Formula  Space group  Case  Functional  Remark  Result
SrTiSn3  P63/mmc  -  r²SCAN  -  magnitude of e²qQ/h at the Ti site 16.1 MHz; highest zero-field quadrupole resonance frequency of the Ti nuclei 3.45 MHz; Sn-site V$_{zz}$ 6.72 ×10²¹ V/m²; EFG asymmetry (Sn) 0.85
AgGa$_{2}$AsSe$_{2}$  I$\bar{4}$m2  V$_\text{Se}$ center  r²SCAN+rVV10 with HSE06 band edges  -  ZPL position for hole capture by a center of charge -1 0.63 eV; Franck–Condon relaxation energy on hole trapping by the -1 charge state 0.20 eV; mean phonon energy E$_{ph}$ for capture of a hole by the -1 charge state 20 meV; Huang–Rhys factor (lower bound) for hole capture in the -1 charge state 9.8; classical hole capture barrier (q = -1) 0.24 eV; PL band maximum ħω_max for radiative capture of a VBM hole in charge state -1 0.44 eV
cubic Laves phase PrPt$_{2}$  -  -  r²SCAN  -  minimum Pt–Pt interatomic distance 2.75 Å; shortest Pr–Pt distance 3.23 Å
YTiTaO6  P-31c  -  GGA-PBEsol  -  average high-frequency dielectric constant 5.127; polarization-averaged long-wavelength refractive index 2.264; extraordinary minus ordinary refractive index -0.306
Al$_{2}$O$_{3}$  R$\bar{3}$c  fluorine interstitial migration, corundum, +1 charge state  HSE  At the highest saddle the closed shell isn't the lowest electronic state  migration barrier in the (0 0 1) plane 2.71 eV
Zr2Nb2B3  C2/m  -  HISS  -  mean density of states in a window of roughly ±0.2 eV centred on E$_{F}$ 0.309 states/eV per atom
Mn4Te3Se  P-6m2  -  r²SCAN  -  formation energy from the elements -0.63 eV per atom
In3AlO6  R-3  Sn on In's site, in the growth that favours it most  r²SCAN with HSE06 band edges  further charges may be stable  E$_{f}$(q = +1, E$_{F}$ = E$_{VBM}$) -2.88 eV; E$_{f}$(q = 0, E$_{F}$ = E$_{VBM}$) 0.42 eV
PdNiAuIn  Pmmm  -  PET-OMat-S (machine-learned potential)  -  bulk modulus B 139 GPa
Ti8Ni3Pd  P4/mmm  -  r²SCAN  -  average net Bader charge per Ni atom -1.43 e; average net Bader charge per Pd atom -1.39 e
YCu5 on 4H-SiC(0001)  -  -  r²SCAN with HSE06 band edges  this method failed its lab check  electron injection barrier 1.07 eV; hole injection barrier 2.07 eV
Hf2Pd5Pt  Pbam  -  r²SCAN  -  V/N 15.8 Å^3/atom